First-principles data

We ran r²SCAN on Cu3ZrY in #63 and found that its total spin moment per formula unit is 0.33 μB.
When IrBaN in #131 is calculated with r2SCAN+D3, the total spin moment per formula unit is 0.00 μB.
When Fe3Co4Ge in P4/mmm is calculated with r²SCAN, the total spin moment per formula unit is 15.78 μB.
When PbGeTeO6 in #149 is calculated with r2SCAN+rVV10, the total spin moment per formula unit is 0.00 μB.
We ran r2SCAN+rVV10 on SnSe3 in P-3m1 and found that its total spin moment per formula unit is 0.00 μB.
We ran PBE+U on MnScNaO4 in #74 (remark: another spin order may be lower) and found that its total spin moment per formula unit is 3.00 μB.
When Fe3Mn in #10 is calculated with GGA-PBEsol (remark: another spin order may be lower), the total spin moment per formula unit is 7.37 μB.
When VOF in #92 is calculated with HSE03, the total spin moment per formula unit is 2.00 μB.
When FeOI in #13 is calculated with PBEsol+SOC, the total spin moment per formula unit is 0.00 μB.
We ran GGA-PBEsol on TiCrH5 in #71 (remark: another spin order may be lower) and found that its total spin moment per formula unit is 2.75 μB.
We ran r²SCAN on SnCl3 in #149 and found that its total spin moment per formula unit is 0.00 μB.
We ran r²SCAN on K2F13 in #2 and found that its total spin moment per formula unit is 1.00 μB.
We ran r²SCAN on Ga4CdPt4Si3 in #160 and found that its total spin moment per formula unit is 0.00 μB.
When Ta2PdO6 in #136 is calculated with r²SCAN, the total spin moment per formula unit is 0.00 μB.
We ran r2SCAN+rVV10 on CuBaSbH in #129 and found that its total spin moment per formula unit is 0.00 μB.
When EuF2 in #225 is calculated with GGA-PBE, the total spin moment per formula unit is 7.00 μB.
We ran r2SCANh on Cu14B14PoSe13S14 in #1 and found that its total spin moment per formula unit is 0.00 μB.
When CsNa2PS4 in I-42m is calculated with r²SCAN, the total spin moment per formula unit is 0.00 μB.
When MnCr2Ge in #11 is calculated with r²SCAN (remark: the magnetic order is undecided), the total spin moment per formula unit is 0.00 μB.
We ran r²SCAN on AlPdSc2 in #225 and found that its total spin moment per formula unit is 0.00 μB.
When Cs2Ge2Te5 in #198 is calculated with r2SCAN+rVV10, the total spin moment per formula unit is 0.00 μB.
We ran r2SCAN+rVV10 on Rb2Cl in #164 and found that its total spin moment per formula unit is 0.00 μB.
When Co2NpGe2 in #139 is calculated with HSE12s (remark: other calculations of this phase find no net moment), the total spin moment per formula unit is 7.23 μB.
We ran vdW-DF-cx on TiSiCSn in #160 and found that its total spin moment per formula unit is 0.16 μB.
We ran r2SCANh on Bi3Ge5O18BTe in #1 and found that its total spin moment per formula unit is 0.00 μB.
When SnAl2O4 in #40 is calculated with r2SCAN+rVV10, the total spin moment per formula unit is 0.00 μB.
We ran r²SCAN on Na2CuAs in Cmcm and found that its total spin moment per formula unit is 0.00 μB.
When SnMnCsO4 in #33 is calculated with PBE+U (remark: another spin order may be lower), the total spin moment per formula unit is 4.00 μB.
When Cu2PdNi5 in #139 is calculated with r²SCAN (remark: another spin order may be lower), the total spin moment per formula unit is 3.16 μB.
When Cr3Fe2O12 in #2 is calculated with r2SCAN+U, the total spin moment per formula unit is 0.00 μB.
We ran r²SCAN on Na3PO4 in #121 and found that its total spin moment per formula unit is 0.00 μB.
We ran r2SCAN+rVV10 on SrS2 in #140 and found that its total spin moment per formula unit is 0.00 μB.